Ba2Ta6O15(TeO3)2 in C2/m, #12, conduction electrons by r2SCAN + SOC -> Seebeck coefficient at 600 K and a carrier concentration of 1e+18 cm⁻³ -701 uV/K, Seebeck coefficient at 600 K and a carrier concentration of 1e+19 cm⁻³ -504 uV/K, Seebeck coefficient at 600 K and a carrier concentration of 1e+20 cm⁻³ -312 uV/K, Seebeck coefficient at 600 K and a carrier concentration of 1e+21 cm⁻³ -139 uV/K
TeSe2 in P-3m1, electrons by r2SCAN + SOC (remark: The undoped crystal's own electrons and holes change the coefficient by 10 μV/K or more up to 10¹⁸ per cm³ at 300 K, up to 10¹⁹ at 600 K and up to 10²⁰ at 900 K, and the second set's often at heavier doping and lower temperature too. Those values, of which some even have their sign reversed, hang on the gap, and on giving electrons and holes the same relaxation time. r2SCAN usually makes a gap too narrow. HSE06 gives these bands a gap of 0.15 eV) -> Seebeck coefficient at 600 K and a carrier concentration of 1e+18 cm⁻³ 13 uV/K, Seebeck coefficient at 600 K and a carrier concentration of 1e+19 cm⁻³ -71 uV/K, Seebeck coefficient at 600 K and a carrier concentration of 1e+20 cm⁻³ -100 uV/K
Ca2BN2H in Pnma, electrons by HSE06 + SOC -> Seebeck coefficient at 600 K and a carrier concentration of 1e+18 cm⁻³ -694 uV/K, Seebeck coefficient at 600 K and a carrier concentration of 1e+19 cm⁻³ -496 uV/K, Seebeck coefficient at 600 K and a carrier concentration of 1e+20 cm⁻³ -300 uV/K, Seebeck coefficient at 600 K and a carrier concentration of 1e+21 cm⁻³ -125 uV/K
BaLa2ZnS5 in I4/mcm, #140, conduction electrons by HSE06 + SOC -> Seebeck coefficient at 600 K and a carrier concentration of 1e+18 cm⁻³ -506 uV/K, Seebeck coefficient at 600 K and a carrier concentration of 1e+19 cm⁻³ -311 uV/K, Seebeck coefficient at 600 K and a carrier concentration of 1e+20 cm⁻³ -140 uV/K, Seebeck coefficient at 600 K and a carrier concentration of 1e+21 cm⁻³ -39 uV/K
CaSn2O3 in Pnma, electrons by HSE06 + SOC -> Seebeck coefficient at 600 K and a carrier concentration of 1e+18 cm⁻³ -512 uV/K, Seebeck coefficient at 600 K and a carrier concentration of 1e+19 cm⁻³ -315 uV/K, Seebeck coefficient at 600 K and a carrier concentration of 1e+20 cm⁻³ -134 uV/K
wurtzite-stannite Cu2HgSiSe4, conduction electrons by HSE06 + SOC -> Seebeck coefficient at 600 K and a carrier concentration of 1e+18 cm⁻³ -322 uV/K, Seebeck coefficient at 600 K and a carrier concentration of 1e+19 cm⁻³ -146 uV/K, Seebeck coefficient at 600 K and a carrier concentration of 1e+20 cm⁻³ -50 uV/K
Ba2YInTe5 in Cmc2_1, #36, hole-type charge carriers by HSE06 + SOC -> Seebeck coefficient at 600 K and a carrier concentration of 1e+18 cm⁻³ 559 uV/K, Seebeck coefficient at 600 K and a carrier concentration of 1e+19 cm⁻³ 364 uV/K, Seebeck coefficient at 600 K and a carrier concentration of 1e+20 cm⁻³ 183 uV/K, Seebeck coefficient at 600 K and a carrier concentration of 1e+21 cm⁻³ 46 uV/K
6H-zinc monoselenide, conduction electrons by HSE06 + SOC -> Seebeck coefficient at 600 K and a carrier concentration of 1e+18 cm⁻³ -328 uV/K, Seebeck coefficient at 600 K and a carrier concentration of 1e+19 cm⁻³ -150 uV/K, Seebeck coefficient at 600 K and a carrier concentration of 1e+20 cm⁻³ -41 uV/K
Ti(SeO3)2 in P2_1/c, #14, conduction electrons by r2SCAN + SOC -> Seebeck coefficient at 600 K and a carrier concentration of 1e+18 cm⁻³ -763 uV/K, Seebeck coefficient at 600 K and a carrier concentration of 1e+19 cm⁻³ -565 uV/K, Seebeck coefficient at 600 K and a carrier concentration of 1e+20 cm⁻³ -368 uV/K, Seebeck coefficient at 600 K and a carrier concentration of 1e+21 cm⁻³ -175 uV/K
ordered SnSe0.5S1.5 in Pm, #6, conduction electrons by r2SCAN + SOC -> Seebeck coefficient at 600 K and a carrier concentration of 1e+18 cm⁻³ -643 uV/K, Seebeck coefficient at 600 K and a carrier concentration of 1e+19 cm⁻³ -446 uV/K, Seebeck coefficient at 600 K and a carrier concentration of 1e+20 cm⁻³ -253 uV/K, Seebeck coefficient at 600 K and a carrier concentration of 1e+21 cm⁻³ -91 uV/K
strontium pyrosulfate in P-1, #2, conduction electrons by HSE06 + SOC -> Seebeck coefficient at 600 K and a carrier concentration of 1e+18 cm⁻³ -522 uV/K, Seebeck coefficient at 600 K and a carrier concentration of 1e+19 cm⁻³ -326 uV/K, Seebeck coefficient at 600 K and a carrier concentration of 1e+20 cm⁻³ -147 uV/K
Cu2SiS3 in Imm2, #44, hole-type charge carriers by r2SCAN + SOC (remark: The undoped crystal's own electrons and holes change the coefficient by 10 μV/K or more up to 10¹⁹ per cm³ at 600 K and up to 10²⁰ at 900 K, and the second set's often at heavier doping and lower temperature too. Those values, of which some even have their sign reversed, hang on the gap, and on giving electrons and holes the same relaxation time. r2SCAN usually makes a gap too narrow. HSE06 gives these bands a gap of 1.14 eV) -> Seebeck coefficient at 600 K and a carrier concentration of 1e+18 cm⁻³ -94 uV/K, Seebeck coefficient at 600 K and a carrier concentration of 1e+19 cm⁻³ 322 uV/K, Seebeck coefficient at 600 K and a carrier concentration of 1e+20 cm⁻³ 255 uV/K, Seebeck coefficient at 600 K and a carrier concentration of 1e+21 cm⁻³ 75 uV/K
HfCuGe in I4/mmm, #139, hole-type charge carriers by r2SCAN + SOC (remark: The undoped crystal's own electrons and holes change the coefficient by 10 μV/K or more up to 10²¹ per cm³ at 300 K, up to 10²¹ at 600 K and up to 10²¹ at 900 K, and the second set's often at heavier doping and lower temperature too. Those values hang on the overlap, and on giving electrons and holes the same relaxation time. HSE06 gives these bands no gap) -> Seebeck coefficient at 600 K and a carrier concentration of 1e+18 cm⁻³ 0 uV/K, Seebeck coefficient at 600 K and a carrier concentration of 1e+19 cm⁻³ 0 uV/K, Seebeck coefficient at 600 K and a carrier concentration of 1e+20 cm⁻³ 0 uV/K, Seebeck coefficient at 600 K and a carrier concentration of 1e+21 cm⁻³ 0 uV/K
Ge2P2S6 in Pc, #7, hole-type charge carriers by HSE06 + SOC -> Seebeck coefficient at 600 K and a carrier concentration of 1e+18 cm⁻³ 700 uV/K, Seebeck coefficient at 600 K and a carrier concentration of 1e+19 cm⁻³ 502 uV/K, Seebeck coefficient at 600 K and a carrier concentration of 1e+20 cm⁻³ 308 uV/K, Seebeck coefficient at 600 K and a carrier concentration of 1e+21 cm⁻³ 130 uV/K
Ba2SrMoO6 in C2/m, #12, conduction electrons by r2SCAN + SOC -> Seebeck coefficient at 600 K and a carrier concentration of 1e+18 cm⁻³ -679 uV/K, Seebeck coefficient at 600 K and a carrier concentration of 1e+19 cm⁻³ -481 uV/K, Seebeck coefficient at 600 K and a carrier concentration of 1e+20 cm⁻³ -289 uV/K, Seebeck coefficient at 600 K and a carrier concentration of 1e+21 cm⁻³ -120 uV/K
TaSiAs in P4/nmm, electrons by HSE06 + SOC -> Seebeck coefficient at 600 K and a carrier concentration of 1e+18 cm⁻³ 2 uV/K, Seebeck coefficient at 600 K and a carrier concentration of 1e+19 cm⁻³ 1 uV/K, Seebeck coefficient at 600 K and a carrier concentration of 1e+20 cm⁻³ 0 uV/K, Seebeck coefficient at 600 K and a carrier concentration of 1e+21 cm⁻³ -16 uV/K
ScNiP in Pnma, #62, hole-type charge carriers by r2SCAN + SOC (remark: The undoped crystal's own electrons and holes change the coefficient by 10 μV/K or more up to 10²⁰ per cm³ at 300 K, up to 10²⁰ at 600 K and up to 10²¹ at 900 K, and the second set's often at heavier doping and lower temperature too. Those values, of which some even have their sign reversed, hang on the overlap, and on giving electrons and holes the same relaxation time. r2SCAN can close a real gap. HSE06 gives these bands no gap) -> Seebeck coefficient at 600 K and a carrier concentration of 1e+18 cm⁻³ -34 uV/K, Seebeck coefficient at 600 K and a carrier concentration of 1e+19 cm⁻³ -31 uV/K, Seebeck coefficient at 600 K and a carrier concentration of 1e+20 cm⁻³ -3 uV/K, Seebeck coefficient at 600 K and a carrier concentration of 1e+21 cm⁻³ 54 uV/K
AgCNH2S2 in I-42d, electrons by HSE06 + SOC -> Seebeck coefficient at 600 K and a carrier concentration of 1e+18 cm⁻³ -600 uV/K, Seebeck coefficient at 600 K and a carrier concentration of 1e+19 cm⁻³ -403 uV/K, Seebeck coefficient at 600 K and a carrier concentration of 1e+20 cm⁻³ -212 uV/K, Seebeck coefficient at 600 K and a carrier concentration of 1e+21 cm⁻³ -57 uV/K
Zn2BeO3 in Imm2, #44, conduction electrons by r2SCAN + SOC -> Seebeck coefficient at 600 K and a carrier concentration of 1e+18 cm⁻³ -435 uV/K, Seebeck coefficient at 600 K and a carrier concentration of 1e+19 cm⁻³ -243 uV/K, Seebeck coefficient at 600 K and a carrier concentration of 1e+20 cm⁻³ -88 uV/K
CuInZrS3 in Cmcm, #63, hole-type charge carriers by HSE06 + SOC -> Seebeck coefficient at 600 K and a carrier concentration of 1e+18 cm⁻³ 579 uV/K, Seebeck coefficient at 600 K and a carrier concentration of 1e+19 cm⁻³ 381 uV/K, Seebeck coefficient at 600 K and a carrier concentration of 1e+20 cm⁻³ 193 uV/K, Seebeck coefficient at 600 K and a carrier concentration of 1e+21 cm⁻³ 51 uV/K
ZnAl2Te3Se in P1, #1, conduction electrons by r2SCAN + SOC -> Seebeck coefficient at 600 K and a carrier concentration of 1e+18 cm⁻³ -454 uV/K, Seebeck coefficient at 600 K and a carrier concentration of 1e+19 cm⁻³ -269 uV/K, Seebeck coefficient at 600 K and a carrier concentration of 1e+20 cm⁻³ -138 uV/K, Seebeck coefficient at 600 K and a carrier concentration of 1e+21 cm⁻³ -72 uV/K
MgZnSnF6 in P312, #149, hole-type charge carriers by r2SCAN + SOC -> Seebeck coefficient at 600 K and a carrier concentration of 1e+18 cm⁻³ 680 uV/K, Seebeck coefficient at 600 K and a carrier concentration of 1e+19 cm⁻³ 482 uV/K, Seebeck coefficient at 600 K and a carrier concentration of 1e+20 cm⁻³ 288 uV/K, Seebeck coefficient at 600 K and a carrier concentration of 1e+21 cm⁻³ 126 uV/K
K2PdCl4 in P4/mmm, electrons by r2SCAN + SOC -> Seebeck coefficient at 600 K and a carrier concentration of 1e+18 cm⁻³ -655 uV/K, Seebeck coefficient at 600 K and a carrier concentration of 1e+19 cm⁻³ -458 uV/K, Seebeck coefficient at 600 K and a carrier concentration of 1e+20 cm⁻³ -264 uV/K, Seebeck coefficient at 600 K and a carrier concentration of 1e+21 cm⁻³ -94 uV/K
CaSnF6 in R-3, #148, hole-type charge carriers by r2SCAN + SOC (remark: The holes are so heavy that they may hop rather than move in bands, which the calculation assumes) -> Seebeck coefficient at 600 K and a carrier concentration of 1e+18 cm⁻³ 933 uV/K, Seebeck coefficient at 600 K and a carrier concentration of 1e+19 cm⁻³ 735 uV/K, Seebeck coefficient at 600 K and a carrier concentration of 1e+20 cm⁻³ 536 uV/K, Seebeck coefficient at 600 K and a carrier concentration of 1e+21 cm⁻³ 338 uV/K